SiGeBi2Se6 in P31m | HSE06+D3(BJ) | calculated band-gap energy: 0.92 eV
FeLaSrBaO6 in F-43m, cubic | PBEsol+U (remark: not the ground state) | calculated band-gap energy: 1.01 eV
In3B2As5 in R3m, rhombohedral | GGA-PBEsol | calculated band-gap energy: 0.00 eV
CsSb2 in C2/m | HSE | calculated band-gap energy: 1.13 eV
Na2CN2 in C2/m, monoclinic | r²SCAN | calculated band-gap energy: 3.86 eV
AgF, free-standing 2D crystal, both in-plane lattice constants changed by +1% | r²SCAN | calculated band-gap energy: 0.39 eV
La6AgIn3Se14 in P3 | HSE | calculated band-gap energy: 2.26 eV
ZnPt5Mn2(100) surface in Pbam, orthorhombic, 8.1 Å thin film | r²SCAN | calculated band-gap energy: 0.00 eV
Co9Cu3O16 in R3m, rhombohedral | HSE | calculated band-gap energy: 0.00 eV
Nb5TaC3S6 in Cm, monoclinic | BEEF-vdW | calculated band-gap energy: 0.00 eV
YSc4O in Cmcm | r²SCAN | calculated band-gap energy: 0.00 eV
BaSn3S4 in P21/c | r²SCAN+rVV10 | calculated band-gap energy: 1.26 eV
CdGeO3 ilmenite in R-3, rhombohedral | r²SCAN+rVV10 | calculated band-gap energy: 2.35 eV
spinel Cu2GeO4 | r²SCAN | calculated band-gap energy: 1.59 eV
AuAlS2 in I-42d | HSE | calculated band-gap energy: 1.90 eV
TiK2Br4I2 in C2/m, monoclinic | DD-r²SCANH | calculated band-gap energy: 3.23 eV
Gd16Si7O40As in P1, triclinic | HSE | calculated band-gap energy: 2.28 eV
ZnRh2Ge(110) surface in P4/mmm, tetragonal, 6.4 Å thin film | HSE | calculated band-gap energy: 0.00 eV
ordered CdS0.5Se0.5 in R-3m, rhombohedral, applied [1-100]–[11-20] shear of +4.5% | rev-vdW-DF2 | calculated band-gap energy: 0.00 eV
BBr3 in P63/m, hexagonal, under 2 GPa | GLLB-SC | calculated band-gap energy: 5.84 eV
Rb2NaTa3S9 in P-3m1 | AM05 | calculated band-gap energy: 0.00 eV
HgMg5O6 in P-6m2, hexagonal | PBE0-1/3 | calculated band-gap energy: 2.43 eV
SrCa2P2 in P-3m1 | LDA | calculated band-gap energy: 1.55 eV
MoCr3O6 in R3, rhombohedral | HSE | calculated band-gap energy: 2.52 eV
RaAl2O7B2 in R32, rhombohedral | HSE | calculated band-gap energy: 6.06 eV
C3H2KN5O5 in P21/c, monoclinic | r²SCAN+rVV10 | calculated band-gap energy: 2.16 eV
Sn2AuPt9 in P4/mmm, tetragonal | HISS | calculated band-gap energy: 0.00 eV
Ga2Ca3Ge4(010) surface in C2/m, monoclinic, 4.1 Å thin film | HSE | calculated band-gap energy: 0.32 eV
GaAlSrB2O7 in R3, rhombohedral, (0001) in-plane biaxial strain of +1.5% | r²SCAN+D3(BJ) | calculated band-gap energy: 4.89 eV
LaSrAsO in Pmc21, orthorhombic | r²SCAN+rVV10 | calculated band-gap energy: 0.66 eV
alpha-S in Fddd, orthorhombic | HSE06+D3 | calculated band-gap energy: 3.08 eV [expt.: band gap = 2.65 eV (298 K)]
ordered CdSnS0.5Te1.5 in P4/mmm, tetragonal, in the Pb2Sn2STe3 lattice | WC | calculated band-gap energy: 0.00 eV